formula & symmetry & theory & volume of the conventional unit cell [Å³] & number of atoms in the cell & volume per atom [Å³] \\
\hline
CuZr$_{4}$Hf & P4/mmm & r2SCAN & 126.8 & 6 & 21.13 \\